Calculated properties

| crystal | space group | theory | remark | result |
|---|---|---|---|---|
| orthorhombic PtNiCo | Imm2 | r²SCAN | - | conventional cell volume (6 atoms) 74.40 Å³; volume per atom 12.40 Å³ |
| rhombohedral LuLaMgSiO6 | R3 | GGA-PBEsol | - | conventional cell volume (hexagonal axes, 30 atoms) 318.4 Å³; volume per atom 10.62 Å³ |
| hexagonal MoZrN2 | P-6m2 | GGA-PBEsol | - | conventional cell volume 43.59 Å³; number of formula units Z 1 |
| triclinic Pt10SiGe | P-1 | PET-OMAD-S (machine-learned potential) | doubtful: it relaxed to a cell whose proportions differ from the given one's by over 8% | conventional cell volume 178.5 Å³; number of formula units Z 1 |